Computed values

- tetragonal LuCu2O4 (space group #88): HSE06 (on a learned potential's structures, which DFT didn't relax again where its forces were small, with any size correction from that potential's own relaxations, and in HSE06's lattice) O vacancy migration barrier for 3D diffusion (HSE06) 0.85 eV